First-principles data

1. Zn4CdS5 in P3m1: r²SCAN (remark: signs depend on the cell's orientation) Pockels coefficient (r33) -2.12 pm/V, Pockels coefficient (r51) 1.05 pm/V, Pockels coefficient (r13) 0.97 pm/V, Pockels coefficient (r22) 0.07 pm/V
2. body-centered cubic tantalum(110)/orthorhombic platinum digermanide (010) interface: r2SCAN+rVV10 work of separation 3.53 J/m², shortest distance across 2.57 Å, contact potential 0.34 eV
3. Ti3Al3Nd5O18 in C2/m, ion: Cu, by: interstitial, directions: 1: HSE06 (on a learned potential's structures, which DFT didn't relax again where its forces were small, with any size correction from that potential's own relaxations, and in HSE06's lattice) migration barrier for interstitial Cu along the easiest path, by HSE06 5.12 eV
4. ScZn2BiO6 in R3, 300 K: r²SCAN median free path (heat carriers) 47 nm, median speed (heat carriers) 3.0 km/s, median lifetime (heat carriers) 12 ps
5. Cs6SF4 in Cmcm: r2SCAN+rVV10 electron density of states mass 0.48 m_e, effective density of conduction states at 300 K 8.4e+18 per cm³, distance to the next conduction band 0.13 eV, hole mass 4.2 m_e, hole density of states mass 7.3 m_e, effective density of valence states at 300 K 5e+20 per cm³
6. Na2PtIn in F-43m: r2SCAN, from the optical spectrum plasma energy of the free electrons 5.86 eV
7. BaSr2RhO5 in Immm, (010) surface, 11.9 Å film: r²SCAN net moment 0.11 μB/atom
8. Hg0.5Zn0.5Se/Cd0.125Mg0.875S0.5Se0.5 on InP(110): HSE06 + spin-orbit coupling electron barrier from the first layer into the second 1.367 eV, hole barrier from the first layer into the second 1.134 eV, theoretical first layer's gap 0.850 eV, theoretical second layer's gap 3.350 eV
9. α-LiAlO2 in R-3m, holes: HSE06 + spin-orbit coupling Seebeck coefficient at 600 K (doping 1e+18 per cm³) 803 μV/K, Seebeck coefficient at 600 K (doping 1e+19 per cm³) 605 μV/K, Seebeck coefficient at 600 K (doping 1e+20 per cm³) 407 μV/K, Seebeck coefficient at 600 K (doping 1e+21 per cm³) 216 μV/K
10. Ag2Sr4O in I4/mmm: r²SCAN shear modulus 17.2 GPa, Young's modulus 44.4 GPa, Poisson ratio 0.29, density 4.63 g/cm³, hydrostatic bulk modulus 34.7 GPa, universal anisotropy index 0.31
11. CrNi3S4 in P-43m, Cl substituting for S, 1 in 16: PBEsol lattice constant a 5.129 Å, mean distance from the doped site to its 4 nearest neighbours 2.311 Å, change in volume per atom 0.276 %
12. MgVO3 in Cmcm, (111) surface: r²SCAN surface ionization energy 4.46 eV